First-principles data

We ran r2SCAN on orthorhombic BBeW2 (Amm2, No. 38) and found that its N(E_F) is 0.37 per eV per atom.